crystal, symmetry, case, functional, "mobility of electrons along the most favourable axis, calculated with full matrix elements [cm²/(V s)]", electron weighted mobility μ_w (mobility × DOS mass^(3/2)) [cm²/(V s)], electron momentum scattering time [fs], n-type Seebeck coefficient magnitude predicted by that model for 10¹⁸ carriers/cm³ [μV/K], acoustic-phonon resistivity share ρ_ac/ρ for electrons (nearest 5%) [%], DOS effective mass m*_d of electrons with HSE06 band energies [m_e]
cubic BAs, "F-43m, cubic", carriers: both, "PBEsol, with HSE06's band energies", 1600, 2100, 270, 450, 75, 1.18